DFT results

Ba<sub>2</sub>Pt<sub>6</sub>BSb (R-3m) was studied in r²SCAN, where its unscreened Drude plasma energy equals 2.17 eV, its lowest bare plasma energy over all polarisations equals 1.86 eV, its first (lowest) plasmon energy equals 12.01 eV, its plasmonic figure of merit −ε′/ε″ at 633 nm equals 0.11, its solar absorptivity of the opaque material equals 42 % and its luminous transmittance of a 10 nm thick film equals 28 %.
Within r²SCAN, CuAlHfS4 (Imma) (at 600 K) is found to have a Λ<sub>median</sub> of heat-carrying phonons of 39 nm, a median group speed of heat-conducting phonon modes of 2.6 km/s and a thermal-conductivity-weighted median phonon lifetime of 12 ps.